Calculated properties

- LiPd2In (I4/mmm): DFT-r2SCAN L* 82, CIELAB a* (+ red, − green) 3, color parameter b* 7, CIELAB chroma C* 8
- Hf5PdSn3 (P63/mcm): DFT-r2SCAN L* 75, CIELAB a* (+ red, − green) 1, color parameter b* 2, CIELAB chroma C* 2
- MnCo₃H₄ (Pm3̄m, #221): DFT-r2SCAN L* 82, CIELAB a* (+ red, − green) -1, color parameter b* 3, CIELAB chroma C* 3
- Sr2MgAu3Al4 (P-4m2): DFT-r2SCAN L* 82, CIELAB a* (+ red, − green) -1, color parameter b* 9, CIELAB chroma C* 9
- TaNiAu (C2/m, #12): DFT-r2SCAN L* 77, CIELAB a* (+ red, − green) 1, color parameter b* -3, CIELAB chroma C* 3
- Ba₂Au₃ZnGe₄ (P4̄m2, #115): DFT-r2SCAN L* 74, CIELAB a* (+ red, − green) 2, color parameter b* -2, CIELAB chroma C* 3
- PdRhO₃ (Cmmm, #65): DFT-r2SCAN L* 67, CIELAB a* (+ red, − green) -1, color parameter b* -1, CIELAB chroma C* 1
- Sr₂AuTe (Cmcm, #63): r2SCAN+rVV10 L* 56, CIELAB a* (+ red, − green) -3, color parameter b* -14, CIELAB chroma C* 14
- SrRh₂Al₁₀ (Cmcm, #63): DFT-r2SCAN L* 83, CIELAB a* (+ red, − green) 0.00, color parameter b* 1, CIELAB chroma C* 1
- ZrIrIn (P6̄2m, #189): DFT-r2SCAN L* 77, CIELAB a* (+ red, − green) -1, color parameter b* -1, CIELAB chroma C* 2
- AgAu₃Si (Amm2, #38): DFT-r2SCAN L* 85, CIELAB a* (+ red, − green) -1, color parameter b* 4, CIELAB chroma C* 4
- BaCu₂Si (Pmmn, #59): DFT-r2SCAN L* 77, CIELAB a* (+ red, − green) 0.00, color parameter b* 11, CIELAB chroma C* 11
- K₂Pd₃Ag (R3̄m, #166): DFT-r2SCAN L* 77, CIELAB a* (+ red, − green) 0.00, color parameter b* 4, CIELAB chroma C* 4
- BaMg₃ (Fm3̄m, #225): DFT-r2SCAN L* 83, CIELAB a* (+ red, − green) 1, color parameter b* -3, CIELAB chroma C* 3
- CuTe2 (Pnnm): r2SCAN+rVV10 L* 78, CIELAB a* (+ red, − green) -2, color parameter b* 12, CIELAB chroma C* 12
- La2Pd4In3 (Cmce): DFT-r2SCAN L* 77, CIELAB a* (+ red, − green) 2, color parameter b* 4, CIELAB chroma C* 5